Computed values

- YF3(010)/Cu2ZnGeS4(110) heterojunction: r²SCAN+rVV10 with HSE06 band edges valence-band edge of YF3 above that of Cu2ZnGeS4 -4.97 eV, conduction-band edge of YF3 above that of Cu2ZnGeS4 3.68 eV
- Zr2Ni2Ga (space group P4/mbm, #127): DFT-r2SCAN ρλ product along the least favorable axis 26.8 ×10⁻¹⁶ Ω m²
- köttigite (Zn3(AsO4)2·8H2O): r²SCAN+rVV10 calculated lowest direct bandgap 4.18 eV
- ZnCm2TiO6 (space group P21/c): DFT-r2SCAN absolute value of eQV_zz/h at the titanium nucleus 6.55 MHz, highest nuclear quadrupole resonance frequency of titanium 1.28 MHz
- ZnInAlSe4 (space group I-4, #82), holes: HSE06 + SOC maximum PF/τ at 300 K 13 ×10¹⁰ W/(m K² s), maximum PF/τ at 600 K 33 ×10¹⁰ W/(m K² s), maximum PF/τ at 900 K 48 ×10¹⁰ W/(m K² s)
- tetragonal HfO2(001)/In2Ge2O7(010) interface: r²SCAN+rVV10 shortest film–substrate distance 2.06 angstrom
- RhCu4Al5 (space group P4/m, #83): vdW-DF-C09 (remark: doubtful: it includes the strain energy of another functional's geometry) formation enthalpy -0.4 eV/atom
- La4Ni3C5 (space group C2/m, #12): DFT-r2SCAN La 5d partial density of states at the Fermi level per eV per La atom 0.64, La 4f partial density of states at the Fermi level per eV per La atom 0.076, Ni 3d partial density of states at the Fermi level per eV per Ni atom 0.41, C 2p partial density of states at the Fermi level per eV per C atom 0.21